Compound	Space group	Method	Total magnetic moment [μB/formula unit]
orthorhombic MnIr2	#71	r2SCAN meta-GGA	0.00